| crystal | space group | functional | result |
|---|---|---|---|
| Rh3Au2Al4 | I4/mmm | r²SCAN | unit cell volume 257.4 Å³; number of atoms in the cell 18 |
| MgCa2H6 | No. 225 | r²SCAN | unit cell volume (Z = 4) 388.4 Å³; volume per atom 10.79 Å³ |